First-principles data

Task: estimate the r2SCAN+rVV10 shifted to the HSE06 gap result for Bi4Ba7O (C2/m, no. 12).
Answer: refractive index in the long-wavelength limit 2.87, clamped-ion dielectric permittivity ε(∞) 8.24, n at 589 nm 3.43, static electronic birefringence 0.070, birefringence at 589 nm 0.680 and direct-transition absorption onset at α = 1 × 10⁴ cm⁻¹ 1.46 eV